GeAs (R3m, #160) | r²SCAN+rVV10 | total magnetic moment per atom 0.00 Bohr magnetons per atom
H interstitial at the rough Si(001)/SiO$_{2}$ interface, 1.69×10¹⁴ per cm² | DFT (r2SCAN) (remark: another sort of site lies lower; energies inside the oxide are probably several eV too high; an idealized interface; this method failed its lab check) | energy of an interstitial in bulk Si relative to the main interface site 0.71 eV | energy change on moving from the main interface site to an interstitial site in the interface 0.00 eV | site preference energy for O substitution in the interface, measured from the main interface site -0.13 eV | E(interstitial in SiO$_{2}$ bulk) − E(main interface site) 1.30 eV | relative energy (O site in bulk-like SiO$_{2}$ vs. main interface site) 1.13 eV
Te$_{2}$As$_{2}$S (R$\bar{3}$m, #166), free-standing 2D crystal, 2 layers | MS-PBEl | conduction-band effective mass 0.08 mₑ
CsRb$_{2}$BAs$_{2}$ (C2/c, #15) | hybrid DFT (HSE06) | calculated band gap 2.13 eV